DFT results

formula  space group  method  interband ε2 (3 eV)  interband ε2 (5 eV)
MgPd3Ag2  Cmmm  DFT (r2SCAN)  8.6  4.3
orthorhombic YPtGa2  Cmcm  DFT (r2SCAN)  15  11